Formula	Space group	Case	Functional	r2SCAN electronic specific heat coefficient γ, including any spin-orbit correction [mJ/(mol K²)]
KLiC12	P6/mmm	spin-orbit: if heavy	r²SCAN with the coupling to phonons	11.12
Mg4RhCu6P6	Im-3m	spin-orbit: if heavy	r²SCAN with the coupling to phonons	24.25